Computed values

formula; space group; theory; calculated band-gap energy [eV]
hexagonal Hf6CuTeSe; P-6; r2SCAN+SOC; 0.0